Simulation summary

## K2HgGeSe4 (I-42m)
HSE06 results
theoretical band gap: 2.4 eV

## Cu3CoF8 (P1)
r²SCAN+U results
theoretical band gap: 0.9 eV

## Ga2SbBi (P-4m2)
MS0 results
theoretical band gap: 0.0 eV

## HgZn3SeTe3 (R3m)
PBEsol+D3(BJ) results
theoretical band gap: 0.0 eV

## Co2ZnGe2 (Pmmn)
HSE06 results
theoretical band gap: 0.0 eV

## HfTaTi2N4 (Pmm2), on the lattice of HfZrTi2N4
HSE06 results
theoretical band gap: 0.0 eV

## Cs2Am(AsO4)2 (I4_1/amd)
r²SCAN results
theoretical band gap: 0.6 eV

## VRuCoPt (Pmmm)
HISS results
theoretical band gap: 0.0 eV